First-principles data

Hf1 N2 Zr1 (#8) was studied in GGA-PBE, where its unit cell volume equals 380.8 Å³ and its number of formula units Z equals 8.
Within MACE-MPA-0 (machine-learned potential), Ba6 Hf3 O14 Zr1 (#38) is found to have a unit cell volume of 783.8 Å³ and a number of atoms in the cell of 48.
Within SevenNet-0 (machine-learned potential), O4 Si1 Zr1 (#216) is found to have a conventional cell volume (24 atoms) of 575.8 Å³.
Within GGA-PBE, Au2 Tm1 (#74) is found to have a cell volume of 260.0 Å³ and a number of atoms in the cell of 12.
Mo1 O6 W1 (#160) was studied in HSE, where its volume of the conventional unit cell (hexagonal axes) equals 335.4 Å³ and its number of atoms in the cell equals 24.
Within GGA-PBEsol, B1 In3 P4 (#25) is found to have a conventional cell volume (8 atoms) of 169.9 Å³ and a volume per atom of 21.23 Å³.
Within GGA-PBE, Co2 Ni1 Ru1 (#187) (remark: not the ground state) is found to have a unit cell volume (4 atoms) of 47.05 Å³.
Within GGA-PBEsol, Cu2 S4 Sn1 Zn1 (#82) is found to have a unit-cell volume (16 atoms) of 310.5 Å³.
Cl6 Cs1 Pd1 Rb1 (#216) was studied in LDA, where its conventional cell volume (Z = 4) equals 909.6 Å³.
Within MACE-MPA-0 (machine-learned potential), Al1 La1 O8 Ta2 (#44) is found to have a unit-cell volume of 322.4 Å³, a number of atoms in the cell of 24 and a volume per atom of 13.43 Å³.
Within PBEsol+U, Fe1 Ru1 Se4 (#10) is found to have a cell volume of 103.5 Å³ and a number of atoms in the cell of 6.
Within r²SCAN, Mo8 O23 Sr8 (#139) is found to have a unit cell volume of 1003 Å³, a number of atoms in the cell of 78 and a volume per atom of 12.86 Å³.
HfMnAu6 (C2/m) was studied in HSEsol, where its volume of the unit cell equals 273.8 Å³ and its number of atoms in the cell equals 16.
Within LDA, C4 V3 W1 (#25) is found to have a volume of the conventional unit cell (8 atoms) of 73.83 Å³.
Within r²SCAN, Er2Fe3Si5 (P4/mnc) is found to have a unit cell volume of 572.4 Å³ and a number of atoms in the cell of 40.
Mg3 S2 Se2 Zn1 (#123) was studied in PBE+D3, where its unit cell volume equals 152.2 Å³ and its number of formula units Z equals 1.
Within GGA-PBEsol, Cu1 Ga1 O1 Se1 (#160) is found to have a volume of the unit cell (hexagonal axes) of 193.2 Å³, a number of formula units Z of 3 and a volume per atom of 16.10 Å³.
Al3 As1 Ga1 P3 (#8) was studied in LDA, where its unit cell volume equals 327.9 Å³ and its number of formula units Z equals 2.
Within PET-OMAD-S+D3(BJ) (machine-learned potential), Se8 Ti1 Zr3 (#25) is found to have a unit cell volume (12 atoms) of 271.8 Å³.
As1 Ba1 Bi1 O6 (#149) was studied in MS-PBEl, where its cell volume V (Z = 1) equals 144.4 Å³.
Within r²SCAN, In2 N5 Sc2 Y1 (#8) is found to have a cell volume V of 251.0 Å³, a number of atoms in the cell of 20 and a volume per atom of 12.55 Å³.
C1 N1 Ru1 Ti1 (#166) was studied in PET-OMAD-S (machine-learned potential), where its unit-cell volume (hexagonal axes) equals 232.4 Å³ and its number of atoms in the cell equals 24.
Within GGA-PBEsol, Hg3 Mg2 O5 (#44) is found to have a unit cell volume of 293.3 Å³ and a number of atoms in the cell of 20.
Within r²SCAN, Ti2MnCu (P4/nmm) is found to have a volume of the unit cell (Z = 2) of 109.3 Å³.
Within GGA-PBE, PbF2 (Fm-3m) is found to have a volume of the conventional unit cell (Z = 4) of 215.4 Å³.
Hf2VSe4Te2 (Cm) was studied in r²SCAN+D3(BJ), where its unit-cell volume (Z = 2) equals 459.6 Å³.
Al2 Ga1 In2 Sb5 (#8) was studied in PBE+D4, where its conventional cell volume (20 atoms) equals 627.2 Å³.
Within r²SCAN, C4 Hf2 Mo1 N4 Ta2 Zr3 (#12) is found to have a unit-cell volume (Z = 2) of 373.6 Å³.
Ag1 K2 P1 (#63) was studied in GGA-PBEsol, where its conventional cell volume equals 438.2 Å³ and its number of atoms in the cell equals 16.
BaCaCo4O7 (Pna21) was studied in r²SCAN+U, where its volume of the unit cell equals 708.2 Å³ and its number of formula units Z equals 4.
Within GGA-PBEsol, Ag3 As1 O3 (#161) is found to have a unit cell volume (hexagonal axes, Z = 6) of 577.7 Å³.
Within r²SCAN+rVV10, Tl2MgBr4 (I4/mmm) is found to have a unit cell volume (Z = 2) of 443.5 Å³.